| Compound | Symmetry | System | Method | Result |
|---|---|---|---|---|
| Na2Ni3O4 | Immm | - | r²SCAN | theoretical density 5.199 g cm⁻³; mean nearest-neighbour distance 1.976 Å; lattice parameter a 2.821 Å; cell length b 5.143 Å; lattice parameter c 12.60 Å; average Ni-site bond length (4 nearest neighbors) 1.894 Å |
| Y3CBiN | P-3m1 | - | r²SCAN | first-neighbor distance r(Y–C) 2.38 Å; first-neighbor distance r(Y–N) 2.41 Å; first-neighbor distance r(Y–Bi) 3.26 Å |
| In6P3AsSb2 | P3m1 | -1.5% uniaxial deformation along [1-100], cell otherwise fixed | r²SCAN | mean nearest-neighbour distance 2.602 Å; min. In–1NN distance 2.543 Å; distance from In to its farthest first-shell neighbor 2.820 Å |
| rutile rhodium dioxide | - | - | r²SCAN | spontaneous magnetization 0.26 T; DOS spin polarization at E_F 21 % |